Simulation summary

tetragonal NiAu$_2$Sn$_2$ (I4$_1$/amd, no. 141) by DFT (r2SCAN) => permittivity at 633 nm (ε1) -13, permittivity at 633 nm (ε2) 17
rhombohedral Sr$_2$Cu$_{15}$Ga$_2$ (R-3m, no. 166) by DFT (r2SCAN) => permittivity at 633 nm (ε1) -12, permittivity at 633 nm (ε2) 12
orthorhombic NaCuTiSeS$_2$ (Cmcm, no. 63) by DFT (r2SCAN) => permittivity at 633 nm (ε1) 2.2, permittivity at 633 nm (ε2) 14
ScPdCuSn (F-43m) by DFT (r2SCAN) => permittivity at 633 nm (ε1) -10, permittivity at 633 nm (ε2) 25
TiVMo2 (P4/mmm) by DFT (r2SCAN) => permittivity at 633 nm (ε1) -1.2, permittivity at 633 nm (ε2) 24
orthorhombic Y$_3$Ni$_4$Zn$_2$ (Amm2, no. 38) by DFT (r2SCAN) => permittivity at 633 nm (ε1) -6.5, permittivity at 633 nm (ε2) 19
orthorhombic La$_3$CuAu$_2$ (Cmmm, no. 65) by DFT (r2SCAN) => permittivity at 633 nm (ε1) -3.1, permittivity at 633 nm (ε2) 17
monoclinic Sc$_2$Mg$_3$Al$_3$ (Pm, no. 6) by DFT (r2SCAN) => permittivity at 633 nm (ε1) -4.6, permittivity at 633 nm (ε2) 22
rhombohedral ScB$_9$N (R-3m, no. 166) by DFT (r2SCAN) => permittivity at 633 nm (ε1) 5.0, permittivity at 633 nm (ε2) 2.3
tetragonal NbNi$_9$Ge$_2$ (P4/mmm, no. 123) by DFT (r2SCAN) => permittivity at 633 nm (ε1) -6.8, permittivity at 633 nm (ε2) 28
tetragonal CaZn$_2$Ga$_2$ (I4/mmm, no. 139) by DFT (r2SCAN) => permittivity at 633 nm (ε1) 3.2, permittivity at 633 nm (ε2) 15
ZrMnCoP2 (I-4m2) by DFT (r2SCAN) => permittivity at 633 nm (ε1) 4.0, permittivity at 633 nm (ε2) 15
rhombohedral Ca$_2$Au$_5$Zn$_{12}$ (R-3m, no. 166) by DFT (r2SCAN) => permittivity at 633 nm (ε1) -18, permittivity at 633 nm (ε2) 14
orthorhombic NiInGa$_2$ (Cmcm, no. 63) by DFT (r2SCAN) => permittivity at 633 nm (ε1) -10, permittivity at 633 nm (ε2) 35
orthorhombic Co$_2$Ir (Cmcm, no. 63) by DFT (r2SCAN) => permittivity at 633 nm (ε1) -6.7, permittivity at 633 nm (ε2) 41
Y6Si2AsS3 (C2/m) by DFT (r2SCAN) => permittivity at 633 nm (ε1) 4.9, permittivity at 633 nm (ε2) 9.1